First-principles data

GdCoGe3 (Pmn21) was studied in LDA+U (remark: doubtful: it includes the strain energy of another functional's geometry), where its energy relative to the I4mm structure equals 36.92 meV/atom.